{"compound": "Ca3LaRhO6", "space_group": "R-3c", "method": "DFT (r2SCAN)", "E(VB) − E(VB−1) [eV]": 0.06}
{"compound": "C7H2NBr2Cl", "space_group": "P21/m", "method": "r2SCAN+rVV10", "E(VB) − E(VB−1) [eV]": 0.00}
{"compound": "C4H6N4O4", "space_group": "P-1", "method": "r2SCAN+rVV10", "E(VB) − E(VB−1) [eV]": 0.26}
{"compound": "CaAgAsO4", "space_group": "I-4", "method": "DFT (r2SCAN)", "E(VB) − E(VB−1) [eV]": 0.57}
{"compound": "SrZnOSe", "space_group": "Cmc21", "method": "DFT (r2SCAN)", "E(VB) − E(VB−1) [eV]": 0.05}
{"compound": "Ca(AsF6)F", "space_group": "P-1", "method": "DFT (r2SCAN)", "E(VB) − E(VB−1) [eV]": 0.06}
{"compound": "Rb3SmSc2Te6", "space_group": "C2/m", "method": "r2SCAN+rVV10", "E(VB) − E(VB−1) [eV]": 0.00}
{"compound": "Mg2CdZnS4", "space_group": "I-42m", "method": "DFT (r2SCAN)", "E(VB) − E(VB−1) [eV]": 0.00}
{"compound": "C6H10Cl4N2Pt", "space_group": "P21/c", "method": "r2SCAN+rVV10", "E(VB) − E(VB−1) [eV]": 0.00}
{"compound": "Ba2HfO2S2", "space_group": "I4/mmm", "method": "DFT (r2SCAN)", "E(VB) − E(VB−1) [eV]": 0.00}
{"compound": "La3CuO6", "space_group": "P2/m", "method": "DFT (r2SCAN)", "E(VB) − E(VB−1) [eV]": 0.24}
{"compound": "AgAsS2", "space_group": "P21", "method": "DFT (r2SCAN)", "E(VB) − E(VB−1) [eV]": 0.29}
{"compound": "RaCl2", "space_group": "Fm-3m", "method": "r2SCAN+rVV10", "E(VB) − E(VB−1) [eV]": 0.00}
{"compound": "KAgZrSeS2", "space_group": "P21/m", "method": "DFT (r2SCAN)", "E(VB) − E(VB−1) [eV]": 0.62}
{"compound": "Ho(CH3ON)2(HCO2)3", "space_group": "C2", "method": "DFT (r2SCAN)", "E(VB) − E(VB−1) [eV]": 0.06}
{"compound": "Sr2AuO2Cl", "space_group": "R-3m", "method": "DFT (r2SCAN)", "E(VB) − E(VB−1) [eV]": 0.04}
{"compound": "K3Tb2DyO6", "space_group": "C2/m", "method": "DFT (r2SCAN)", "E(VB) − E(VB−1) [eV]": 0.00}
{"compound": "K2HgCl2F2", "space_group": "Pbam", "method": "DFT (r2SCAN)", "E(VB) − E(VB−1) [eV]": 0.00}
{"compound": "Tl2HfW3O12", "space_group": "R-3m", "method": "DFT (r2SCAN)", "E(VB) − E(VB−1) [eV]": 0.00}
{"compound": "K2SrMgBr6", "space_group": "P21/c", "method": "r2SCAN+rVV10", "E(VB) − E(VB−1) [eV]": 0.00}
{"compound": "FrK4I5", "space_group": "Immm", "method": "r2SCAN+rVV10", "E(VB) − E(VB−1) [eV]": 0.00}
{"compound": "CsKAu2Se2", "space_group": "Amm2", "method": "r2SCAN+rVV10", "E(VB) − E(VB−1) [eV]": 0.98}
{"compound": "Rb4Mg3SnCl12", "space_group": "Im-3m", "method": "r2SCAN+rVV10", "E(VB) − E(VB−1) [eV]": 1.13}
{"compound": "Na10O3Cl4", "space_group": "I4/mmm", "method": "DFT (r2SCAN)", "E(VB) − E(VB−1) [eV]": 0.00}